| Compound | Symmetry | Functional | Result |
|---|---|---|---|
| hexagonal Ca4RhCuZn2 | P-6m2 | r²SCAN+rVV10 | energy above hull 40 meV/atom; cohesive energy 3.02 eV/atom; states at Fermi level 0.62 per eV per atom; unenhanced Sommerfeld coefficient 11.76 mJ/(mol K²); density 3.44 g/cm³ |
| trigonal MgRh2O6 | P-31m | PBEsol+DMFT | electronic heat capacity coefficient γ 23.094 mJ/(mol K²) |
| RbBiO3 | Pm-3m | a learned potential, harmonic, on a structure that the potential relaxed and DFT didn't | ratio of the lowest phonon gap's upper edge to its lower (1 if there is no gap) by a learned potential 1.03; zero-point energy by a learned potential 43.8 meV per atom; vibrational entropy at 298 K by a learned potential 143.5 J/(mol K); frequency of the octahedra's tilt (negative if imaginary) by a learned potential 47 cm⁻¹ |
| tetragonal Hf5CoRh4 | P4/mmm | r²SCAN | energy above hull 50 meV/atom; cohesive energy 6.62 eV/atom; states at Fermi level 0.66 per eV per atom; unenhanced Sommerfeld coefficient 15.5 mJ/(mol K²); density 13.32 g/cm³; formation energy with spin-orbit coupling -0.796 eV/atom |
| orthorhombic Nb3WMn4 | Pmmm | r²SCAN | energy above hull 127 meV/atom; cohesive energy 4.94 eV/atom; states at Fermi level 0.38 per eV per atom; unenhanced Sommerfeld coefficient 7.20 mJ/(mol K²); density 10.16 g/cm³; formation energy with spin-orbit coupling 0.084 eV/atom |
| trigonal SrV2F6 | P-31m | r²SCAN+U | isochoric heat capacity (50 K) 42.3 J/(mol K); isochoric heat capacity (100 K) 98.1 J/(mol K); isochoric heat capacity (200 K) 165.6 J/(mol K); isochoric heat capacity (298 K) 193.5 J/(mol K); isochoric heat capacity (600 K) 216.0 J/(mol K); isochoric heat capacity (1000 K) 221.4 J/(mol K) |
| cubic TlBi3F10 | Fm-3m | r²SCAN | isochoric heat capacity (50 K) 104 J/(mol K); isochoric heat capacity (100 K) 209 J/(mol K); isochoric heat capacity (200 K) 295 J/(mol K); isochoric heat capacity (298 K) 322 J/(mol K); isochoric heat capacity (600 K) 342 J/(mol K); isochoric heat capacity (1000 K) 347 J/(mol K) |
| V4Cr2C3S3 | C2/c | r²SCAN | energy above hull 161 meV/atom; cohesive energy 5.46 eV/atom; states at Fermi level 0.15 per eV per atom; unenhanced Sommerfeld coefficient 4.2 mJ/(mol K²); density 5.30 g/cm³ |
| monoclinic Mg3AuIn | C2/m | r²SCAN | energy above hull 64 meV/atom; cohesive energy 2.49 eV/atom; states at Fermi level 0.31 per eV per atom; unenhanced Sommerfeld coefficient 3.70 mJ/(mol K²); density 5.93 g/cm³; formation energy with spin-orbit coupling -0.308 eV/atom |
| hexagonal YRhAg | P6_3/mmc | r²SCAN | energy above hull 101 meV/atom; cohesive energy 4.63 eV/atom; states at Fermi level 0.52 per eV per atom; unenhanced Sommerfeld coefficient 3.66 mJ/(mol K²); density 8.59 g/cm³ |
| monoclinic Nb2V2W3 | C2/m | r²SCAN | energy above hull 68 meV/atom; cohesive energy 6.60 eV/atom; states at Fermi level 0.91 per eV per atom; unenhanced Sommerfeld coefficient 15.05 mJ/(mol K²); density 12.65 g/cm³; formation energy with spin-orbit coupling -0.002 eV/atom |
| orthorhombic CaYNi2Al4 | Amm2 | r²SCAN | energy above hull 9 meV/atom; cohesive energy 4.32 eV/atom; states at Fermi level 0.50 per eV per atom; unenhanced Sommerfeld coefficient 9.36 mJ/(mol K²); density 4.07 g/cm³ |
| tetragonal SrFePtP2 | I-4m2 | PBEsol+DMFT | electronic heat capacity coefficient γ 14.135 mJ/(mol K²) |
| monoclinic NbPd4Cu | C2/m | r²SCAN | energy above hull 32 meV/atom; cohesive energy 4.76 eV/atom; states at Fermi level 0.48 per eV per atom; unenhanced Sommerfeld coefficient 6.78 mJ/(mol K²); density 10.92 g/cm³ |
| monoclinic Rb3UF7 | Cm | r²SCAN+U | isochoric heat capacity (50 K) 94 J/(mol K); isochoric heat capacity (100 K) 166 J/(mol K); isochoric heat capacity (200 K) 231 J/(mol K); isochoric heat capacity (298 K) 252 J/(mol K); isochoric heat capacity (600 K) 268 J/(mol K); isochoric heat capacity (1000 K) 272 J/(mol K) |
| tetragonal Cs2Ag2TiS4 | P4_2/mcm | r²SCAN+rVV10 | vibrational entropy (50 K) 67.5 J/(mol K); vibrational entropy (100 K) 150.3 J/(mol K); vibrational entropy (200 K) 270.0 J/(mol K); vibrational entropy (298 K) 350.1 J/(mol K); vibrational entropy (600 K) 500.4 J/(mol K); vibrational entropy (1000 K) 613.8 J/(mol K) |